[r2SCAN+rVV10] NbOBr2Cl (space group C2): cell volume = 498.8 Å³, number of atoms in the cell = 20
[PET-OMat-S (machine-learned potential)] InAl4N4As (space group R3m): conventional cell volume (hexagonal axes) = 410.0 Å³, number of atoms in the cell = 30
[DFT-r2SCAN] RbSc3S4 (space group P6_3/mmc): unit cell volume (16 atoms) = 332.5 Å³
[DFT-HSE06] Y10Th5H4O20F6 (space group C2/m): unit cell volume = 1219 Å³, number of atoms in the cell = 90, volume per atom = 13.54 Å³
[PET-OMat-S (machine-learned potential)] MgSc3Mn2 (space group P4/mmm): unit cell volume = 115.5 Å³, number of atoms in the cell = 6, volume per atom = 19.25 Å³
[DFT-r2SCAN] NiPt3Si4 (space group Pm): cell volume V = 114.4 Å³, number of atoms in the cell = 8
[MACE-MPA-0 (machine-learned potential)] Lu3La3Ga2O10 (space group Fmm2): volume of the conventional unit cell (72 atoms) = 1025 Å³
[DFT-r2SCAN] Mg2ZrO4 (space group C2/c): conventional cell volume = 917.3 Å³, number of atoms in the cell = 84
[BEEF-vdW] Ag2CdSiSeTe3 (space group Cm): cell volume (Z = 2) = 506.8 Å³
[MACE-MPA-0+D3(BJ) (machine-learned potential)] ZnSnO2 (space group P4mm): unit-cell volume (Z = 1) = 66.01 Å³
[DFT-r2SCAN] Au3In2 (space group P-3m1): cell volume (Z = 1) = 106.1 Å³
[DFT-PBEsol] CsCl-type cobalt monosilicide (space group Pm-3m): unit cell volume (2 atoms) = 21.08 Å³